## rubidium beryllium phosphate (P63)
r2SCAN+rVV10 results
cell volume V: 180.2 Å³
number of formula units Z: 2

## A15 AuV3 (Pm-3n)
GGA-PBEsol results
cell volume V: 111.2 Å³
number of formula units Z: 2
volume per atom: 13.90 Å³

## NiCuAl (Imma)
GGA-PBEsol results
cell volume V: 147.0 Å³
number of formula units Z: 4

## PtPd2K3Cs3C6 (C2)
r2SCAN meta-GGA results
cell volume V: 1599 Å³
number of formula units Z: 4
volume per atom: 26.65 Å³

## Zr2TiNi4Si4 (Imm2)
MACE-MPA-0 (machine-learned potential) results
cell volume V (Z = 2): 306.9 Å³

## stishovite (silica)
PET-OMat-S (machine-learned potential) results
cell volume V: 48.30 Å³
number of atoms in the cell: 6

## TiZr2HfO8 (I-42m)
MACE-MPA-0 (machine-learned potential) results
cell volume V: 273.4 Å³
number of formula units Z: 2
volume per atom: 11.39 Å³

## ScAsO3 (R3m)
r2SCAN meta-GGA results
cell volume V (hexagonal axes, Z = 3): 218.0 Å³